Calculated properties

Compound & Space group & Method & Result \\
\hline
V2Rb5S6 & C2/c & r2SCAN+rVV10 & conventional cell volume (Z = 4) 1674 Å³ \\
Au5Sn & R32 & PET-OMAD-S (machine-learned potential) & conventional cell volume (hexagonal axes) 320.6 Å³; number of atoms in the cell 18 \\
GaCuPdIr & F-43m & LDA & conventional cell volume (16 atoms) 208.1 Å³ \\
SiF4 & I-43m & r2SCAN+rVV10 & conventional cell volume 144.1 Å³; number of atoms in the cell 10 \\